Q: What does WC give for CdMnAu2 (#225)?
A: The unit cell volume (16 atoms) is 274.0 Å³.

Task: estimate the r²SCAN result for ordered Zr0.25Ti0.75 (#25).
Answer: unit-cell volume 75.52 Å³ and number of atoms in the cell 4

Q: What does GGA-PBE give for Rb2HfTe3 (Cmc21)?
A: The unit cell volume (Z = 4) is 1052 Å³.

Task: estimate the BEEF-vdW result for TiBi2AlO6 (R3).
Answer: unit cell volume (hexagonal axes, Z = 3) 368.9 Å³

Q: What does GGA-PBEsol give for BeAg2TiS4 (#121)?
A: The cell volume is 312.2 Å³, the number of atoms in the cell is 16 and the volume per atom is 19.51 Å³.

Task: estimate the r2SCAN+rVV10 result for PtTe (#166).
Answer: volume of the conventional unit cell (hexagonal axes, 12 atoms) 285.5 Å³

Task: estimate the GGA-PBE result for In3Ga3TeSe5 (#6).
Answer: cell volume V (Z = 1) 297.1 Å³

Task: estimate the OFR2 result for MgZr3 (#69).
Answer: cell volume 351.7 Å³, number of atoms in the cell 16 and volume per atom 21.98 Å³

Task: estimate the HSE result for PbCd2STe2 (#44).
Answer: unit cell volume (Z = 2) 424.0 Å³

Task: estimate the r²SCAN result for LiTaIrAl (#216).
Answer: unit cell volume (Z = 4) 230.1 Å³

Task: estimate the GGA-PBEsol result for CsRbSb2S4 (#5).
Answer: unit-cell volume 542.9 Å³ and number of atoms in the cell 16

Task: estimate the GGA-PBE result for Ti2CO (#166).
Answer: cell volume (hexagonal axes) 121.2 Å³, number of formula units Z 3 and volume per atom 10.10 Å³

Q: What does SevenNet-l3i5 (machine-learned potential) give for Hg4ZnSe4Te (#44)?
A: The volume of the conventional unit cell is 610.7 Å³ and the number of formula units Z is 2.

Q: What does r²SCAN give for Zr7Rh3 (#186)?
A: The unit cell volume is 417.2 Å³ and the number of atoms in the cell is 20.

Q: What does r²SCAN give for CrAl (#129)?
A: The unit-cell volume is 54.44 Å³, the number of atoms in the cell is 4 and the volume per atom is 13.61 Å³.

Q: What does r2SCAN+rVV10 give for PbLaBi10OSe8 (#8)?
A: The unit cell volume is 1266 Å³ and the number of atoms in the cell is 42.

Q: What does GGA-PBEsol give for PtCuAl (#156)?
A: The cell volume (3 atoms) is 41.55 Å³.

Task: estimate the GGA-PBE result for CaBi2O4 (#63).
Answer: unit cell volume 447.6 Å³ and number of atoms in the cell 28

Task: estimate the r²SCAN result for Na6HgBi5 (#65).
Answer: unit cell volume 667.0 Å³ and number of atoms in the cell 24

Q: What does r²SCAN give for AlGeP (P3m1)?
A: The volume of the conventional unit cell (Z = 2) is 128.0 Å³.

Q: What does r2SCAN+rVV10 give for NaScTe2 (R-3m)?
A: The volume of the conventional unit cell (hexagonal axes, Z = 3) is 341.3 Å³.

Task: estimate the r²SCAN result for HfRuGe (P-62m).
Answer: unit cell volume (9 atoms) 145.7 Å³

Task: estimate the r2SCAN+rVV10 result for YAl3S6 (#142).
Answer: unit cell volume (Z = 16) 3194 Å³

Q: What does PBE+rVV10L give for Ta4Ru2C3N3 (#189)?
A: The volume of the unit cell (Z = 1) is 129.2 Å³.

Task: estimate the SevenNet-0 (machine-learned potential) result for W2NbB2 (#127).
Answer: volume of the conventional unit cell 120.8 Å³, number of formula units Z 2 and volume per atom 12.08 Å³

Q: What does r²SCAN give for KLiS (#129)?
A: The unit-cell volume is 128.8 Å³ and the number of atoms in the cell is 6.

Q: What does Stillinger-Weber (force field) give for ordered CdS0.5Se0.5 (#26)?
A: The unit cell volume (8 atoms) is 209.8 Å³ and the volume per atom is 26.23 Å³.

Task: estimate the r²SCAN result for BaYPd8B2 (#191).
Answer: unit cell volume (12 atoms) 199.1 Å³

Task: estimate the PET-OMat-S (machine-learned potential) result for BaSrSbI (R3m).
Answer: volume of the unit cell (hexagonal axes) 529.0 Å³ and number of formula units Z 3

Q: What does PBE+D3(BJ) give for InS (#194)?
A: The conventional cell volume is 211.1 Å³ and the number of formula units Z is 4.

Task: estimate the GGA-PBEsol result for tetragonal PbTiO3.
Answer: unit cell volume 62.93 Å³ and number of atoms in the cell 5

Q: What does CHGNet 0.3.0 (machine-learned potential) give for EuIrSn2 (#63)?
A: The volume of the unit cell (16 atoms) is 385.0 Å³.